Computed values

With r2SCAN, we obtain for ramsdellite TiO2 (at a temperature of 300 K) a κ-weighted median phonon group velocity for transport along the most conductive direction of 3.5 km/s and a median lifetime of heat-carrying phonons along the direction of highest thermal conductivity of 2.9 ps.
Calculations on TiP2S6 (Fdd2, No. 43) (at a temperature of 300 K) with r2SCAN yield a median velocity of phonons carrying heat along the worst-conducting direction of 1.3 km/s and a τ_median of heat carriers along the axis of smallest κ of 17 ps.
With r2SCAN+rVV10, we obtain for MgTe (magnesium telluride) (R-3m, No. 166) (at a temperature of 300 K) a κ-weighted median phonon group velocity for transport along the most conductive direction of 1.5 km/s and a median lifetime of heat-carrying phonons along the direction of highest thermal conductivity of 29 ps.
Calculations on MgNi4O8 (magnesium nickel oxide) (R-3m, No. 166) (at a temperature of 300 K) with r2SCAN+U yield a median velocity of phonons carrying heat along the worst-conducting direction of 2.6 km/s and a τ_median of heat carriers along the axis of smallest κ of 32 ps.
Calculations on V2Te2O7F2 (P-1, No. 2) (at a temperature of 300 K) with r2SCAN+U+rVV10 yield a median v_g (heat carriers) of 2.5 km/s.
With r2SCAN, we obtain for Na2Pd3O4 (sodium palladium oxide) (Immm, No. 71) (at a temperature of 600 K) a median velocity of phonons carrying heat along the worst-conducting direction of 1.9 km/s and a τ_median of heat carriers along the axis of smallest κ of 8.0 ps.
Calculations on Cu(O2)F (C2221, No. 20) (at a temperature of 600 K) with r2SCAN+rVV10 yield a median velocity of phonons carrying heat along the worst-conducting direction of 1.6 km/s and a τ_median of heat carriers along the axis of smallest κ of 3.2 ps.
With r2SCAN+rVV10, we obtain for In3AsSe3 (Cm) (at 300 K) a κ-weighted median phonon group velocity for transport along the most conductive direction of 1.2 km/s and a median lifetime of heat-carrying phonons along the direction of highest thermal conductivity of 13 ps.
Calculations on monoclinic CrCl3 (at a temperature of 300 K) with r2SCAN+U+rVV10 yield a median velocity of phonons carrying heat along the worst-conducting direction of 1.5 km/s and a τ_median of heat carriers along the axis of smallest κ of 17 ps.
With r2SCAN, we obtain for KYSiS4 (P21, No. 4) (at a temperature of 300 K) a κ-weighted median phonon group velocity for transport along the most conductive direction of 2.0 km/s and a median lifetime of heat-carrying phonons along the direction of highest thermal conductivity of 5.0 ps.
With r2SCAN+rVV10, we obtain for PtAu2F8 (platinum gold fluoride) (P-1, No. 2) (at a temperature of 300 K) a median velocity of phonons carrying heat along the worst-conducting direction of 1.1 km/s and a τ_median of heat carriers along the axis of smallest κ of 8.3 ps.
Calculations on InS (Pnnm) (at 600 K) with r2SCAN yield a median velocity of phonons carrying heat along the worst-conducting direction of 1.4 km/s and a τ_median of heat carriers along the axis of smallest κ of 21 ps.